First-principles data

Task: estimate the DFT-LDA result for Hg2Mg2Se3Te [P-4m2].
Answer: unit cell volume 224.0 Å³, number of atoms in the cell 8 and volume per atom 28.00 Å³

Task: estimate the DFT (PBEsol) result for Cd3S2Se [Cmc21, #36] (remark: doubtful).
Answer: unit cell volume 619.0 Å³ and number of atoms in the cell 24